First-principles data

Calculations on La at the Ba position (La(Ba)) in Ba₈Al₁₀O₅(BO₃)₁₂ in P-1 (site 2i at 0.3 0.93 0.85) with r²SCAN with HSE06 band edges (remark: further charges may be stable) yield a number of singly occupied orbitals in the +1 charge state of 0.00 and a number of singly occupied orbitals in the 0 charge state of 1.
Calculations on N at the O position (N(O)) in CaBi₂Ta₂O₉ in Cmc2₁ (site 8b at 0.09 0.45 0.15) with r²SCAN with HSE06 band edges yield a number of singly occupied orbitals in the +2 charge state of 1, a number of singly occupied orbitals in the +1 charge state of 0.00 and a number of singly occupied orbitals in the -1 charge state of 0.00.
With r²SCAN+rVV10 with HSE06 band edges, we obtain for a Te self-interstitial (Teᵢ) in ordered Mg₀.₅Cd₀.₅Te in Pmn2₁ (remark: further charges may be stable) a number of singly occupied orbitals in the +1 charge state of 1, a number of singly occupied orbitals in the 0 charge state of 0.00 and a number of singly occupied orbitals in the -2 charge state of 0.00.
Calculations on Co at the In position (Co(In)) in ordered In₀.₂Al₀.₈Sb in Imm2 with r²SCAN+rVV10 with HSE06 band edges yield a number of singly occupied orbitals in the 0 charge state of 2, a number of singly occupied orbitals in the -1 charge state of 3 and a number of singly occupied orbitals in the -2 charge state of 2.
With r²SCAN with HSE06 band edges, we obtain for N at the O position (N(O)) in Mg₂TiO₄ in P4₁22 (site 8d at 0.26 0.48 0.98) (remark: further charges may be stable) a number of singly occupied orbitals in the +3 charge state of 0.00, a number of singly occupied orbitals in the +2 charge state of 1, a number of singly occupied orbitals in the 0 charge state of 1 and a number of singly occupied orbitals in the -1 charge state of 0.00.
With r²SCAN with HSE06 band edges, we obtain for Sr on Mg's site in Sr2MgMoO6 in I4/m (remark: further charges may be stable) a number of singly occupied orbitals in the +1 charge state of 1 and a number of singly occupied orbitals in the 0 charge state of 0.00.
With r²SCAN+rVV10 with HSE06 band edges, we obtain for N on O's site in Te2SeO7 in Pmn21 (site 4b at 0.16 0.43 0.24) a number of singly occupied orbitals in the +3 charge state of 0.00, a number of singly occupied orbitals in the +2 charge state of 1, a number of singly occupied orbitals in the +1 charge state of 0.00 and a number of singly occupied orbitals in the -1 charge state of 0.00.
Calculations on an Al-on-Ga antisite defect (Al(Ga)) in SrGaAlS₄ in P4/nbm with r²SCAN with HSE06 band edges yield a number of singly occupied orbitals in the +1 charge state of 1 and a number of singly occupied orbitals in the 0 charge state of 0.00.
Calculations on a Zr vacancy (V(Zr)) in ordered Hf₀.₅Zr₀.₅O₂ in P-4m2 with r²SCAN with HSE06 band edges yield a number of singly occupied orbitals in the +4 charge state of 0.00, a number of singly occupied orbitals in the +3 charge state of 1, a number of singly occupied orbitals in the +2 charge state of 0.00, a number of singly occupied orbitals in the +1 charge state of 1 and a number of singly occupied orbitals in the -1 charge state of 1.
With r²SCAN+rVV10 with HSE06 band edges, we obtain for Li at the Mg position (Li(Mg)) in MgAl₂Se₄ in R-3m (remark: further charges may be stable) a number of singly occupied orbitals in the 0 charge state of 1 and a number of singly occupied orbitals in the -1 charge state of 0.00.
Calculations on a Ca vacancy (V(Ca)) in Ca₃Zn₃Te₂O₁₂ in Ia-3d with r²SCAN with HSE06 band edges yield a number of singly occupied orbitals in the +2 charge state of 2, a number of singly occupied orbitals in the +1 charge state of 1, a number of singly occupied orbitals in the 0 charge state of 0.00, a number of singly occupied orbitals in the -1 charge state of 1 and a number of singly occupied orbitals in the -2 charge state of 0.00.
With r²SCAN with HSE06 band edges, we obtain for a Rh vacancy (V(Rh)) in NaRhZrO₄ in Imma (remark: further charges may be stable) a number of singly occupied orbitals in the -2 charge state of 1 and a number of singly occupied orbitals in the -3 charge state of 0.00.
Calculations on Te on Hg's site in HgBeTe2 in I-42d with r²SCAN+rVV10 with HSE06 band edges yield a number of singly occupied orbitals in the +2 charge state of 0.00, a number of singly occupied orbitals in the +1 charge state of 1, a number of singly occupied orbitals in the 0 charge state of 0.00, a number of singly occupied orbitals in the -1 charge state of 1 and a number of singly occupied orbitals in the -2 charge state of 0.00.
Calculations on C at the O position (C(O)) in ilmenite-type LiNbO₃ with r²SCAN with HSE06 band edges yield a number of singly occupied orbitals in the +4 charge state of 0.00, a number of singly occupied orbitals in the +3 charge state of 1, a number of singly occupied orbitals in the +2 charge state of 0.00 and a number of singly occupied orbitals in the -2 charge state of 0.00.
Calculations on N at the O position (N(O)) in antipolar orthorhombic ZrO₂ (site 8c at 0.0 0.02 0.74) with r²SCAN with HSE06 band edges (remark: further charges may be stable) yield a number of singly occupied orbitals in the +3 charge state of 0.00, a number of singly occupied orbitals in the +2 charge state of 1 and a number of singly occupied orbitals in the -1 charge state of 0.00.
With r²SCAN+rVV10 with HSE06 band edges, we obtain for N at the Se position (N(Se)) in LaBi₃Se₆ in P2₁/m (site 2e at 0.97 0.25 0.11) (remark: further charges may be stable) a number of singly occupied orbitals in the +2 charge state of 1 and a number of singly occupied orbitals in the -1 charge state of 0.00.
With r²SCAN with HSE06 band edges, we obtain for Ce at the In position (Ce(In)) in ordered In₀.₅Ga₀.₅N in I-42d (remark: further charges may be stable) a number of singly occupied orbitals in the +1 charge state of 0.00 and a number of singly occupied orbitals in the 0 charge state of 1.
Calculations on Nb on Hf's site in LaCuHf2N4 in Cmcm with r²SCAN with HSE06 band edges yield a number of singly occupied orbitals in the +1 charge state of 0.00, a number of singly occupied orbitals in the 0 charge state of 1 and a number of singly occupied orbitals in the -1 charge state of 0.00.
Calculations on C in an interstitial position (Cᵢ) in C-type Y₂O₃ with r²SCAN with HSE06 band edges yield a number of singly occupied orbitals in the -2 charge state of 0.00.
Calculations on an O vacancy (V(O)) in Bi₂Si₃O₉ in P6₃/m (site 6h at 0.06 0.81 0.25) with r²SCAN with HSE06 band edges (remark: further charges may be stable) yield a number of singly occupied orbitals in the +2 charge state of 0.00, a number of singly occupied orbitals in the 0 charge state of 0.00 and a number of singly occupied orbitals in the -1 charge state of 1.
With r²SCAN with HSE06 band edges, we obtain for O vacancy in CaSc2TiO6 in R3 (site 9b at 0.08 0.71 0.28) (remark: further charges may be stable) a number of singly occupied orbitals in the +2 charge state of 0.00, a number of singly occupied orbitals in the +1 charge state of 1 and a number of singly occupied orbitals in the 0 charge state of 0.00.
With r²SCAN with HSE06 band edges, we obtain for a S self-interstitial (Sᵢ) in NaBS₂ in R-3c a number of singly occupied orbitals in the +2 charge state of 0.00, a number of singly occupied orbitals in the +1 charge state of 1, a number of singly occupied orbitals in the 0 charge state of 0.00 and a number of singly occupied orbitals in the -2 charge state of 0.00.
With r²SCAN with HSE06 band edges, we obtain for a vanadium self-interstitial in GaVO₄ in C2/m (remark: further charges may be stable) a number of singly occupied orbitals in the +5 charge state of 0.00, a number of singly occupied orbitals in the +4 charge state of 1, a number of singly occupied orbitals in the +3 charge state of 2, a number of singly occupied orbitals in the +2 charge state of 3, a number of singly occupied orbitals in the 0 charge state of 5 and a number of singly occupied orbitals in the -1 charge state of 4.
Calculations on an O self-interstitial (Oᵢ) in ordered K₁.₂₅Na₀.₇₅MoO₄ in P1 with r²SCAN with HSE06 band edges yield a number of singly occupied orbitals in the +1 charge state of 1, a number of singly occupied orbitals in the 0 charge state of 0.00, a number of singly occupied orbitals in the -1 charge state of 1 and a number of singly occupied orbitals in the -2 charge state of 0.00.